Simulation summary

DFT-r2SCAN predicts that Co2Ni (I41/amd) has an electronic DOS in a window of about ±0.4 eV centered on the Fermi energy of 0.865 states/eV per atom, a near-E_F spin polarization of -68.87 % and a largest on-site spin moment of 1.994 Bohr magnetons. DFT-r2SCAN gives Lu6Pb3O2 (I4/mmm, No. 139) (fixed La6Pb3O2 cell) (remark: doubtful: a control may not isolate what it is meant to, or may not be quite as described) an electronic DOS in a window of about ±0.4 eV centered on the Fermi energy of 0.522 states/eV per atom. HSE12s gives a neutral Ta vacancy (site 2 of 2) in HfTa4Nb2C7 (C2/m) (28-atom cell) an electronic DOS in a window of about ±0.4 eV centered on the Fermi energy of 0.209 states/eV per atom. HSEsol predicts that neutral antisite Al on the Rh sublattice in La2Rh3Al (R-3m, No. 166) (supercell of 24 atoms) has an electronic DOS in a window of about ±0.4 eV centered on the Fermi energy of 0.418 states/eV per atom. DFT-r2SCAN gives GaBiS2 (P2/c, No. 13) an electronic DOS in a window of about ±0.4 eV centered on the Fermi energy of 0.110 states/eV per atom. DFT-HSE06 predicts that Hf2Nb3Mo (Cmmm, No. 65) has an electronic DOS in a window of about ±0.4 eV centered on the Fermi energy of 0.824 states/eV per atom, a frequency of the highest optical mode at Γ in the computed cell of 226.7 cm^-1 and a mixing enthalpy with respect to Cmmm Hf5Mo and Cmmm Nb5Mo of 54.49 meV per atom. DFT-PBEsol gives LiLuZn (P-62m, No. 189) an electronic DOS in a window of about ±0.4 eV centered on the Fermi energy of 0.805 states/eV per atom. DFT-r2SCAN predicts that a neutral Cu-on-Pd antisite in PdAu6Cu (P4/mmm) (32-atom cell) has an electronic DOS in a window of about ±0.4 eV centered on the Fermi energy of 0.290 states/eV per atom. DFT-HSE06 gives AlB2 (P6/mmm) an electronic DOS in a window of about ±0.4 eV centered on the Fermi energy of 0.096 states/eV per atom.